Mg3Si2O5(OH)4 (P31m), scheme: MBD-FI, parts: layers | HSE06 without dispersion (on r2SCAN+rVV10's structures) | HSE06 exfoliation energy without dispersion correction 19.4 meV/Å²